Calculated properties

| crystal | space group | theory | result |
|---|---|---|---|
| trigonal Sc3Al2N4 | No. 156 | r²SCAN | volume of the unit cell (9 atoms) 106.8 Å³ |
| MnAu2In | Pmmm | r²SCAN | volume of the unit cell (4 atoms) 72.60 Å³ |
| orthorhombic V3Mo13 | No. 38 | r²SCAN | unit cell volume (Z = 2) 485.5 Å³; volume per atom 15.17 Å³ |
| rhombohedral V4Mo3 | No. 166 | r²SCAN | cell volume (hexagonal axes) 297.5 Å³; number of formula units Z 3 |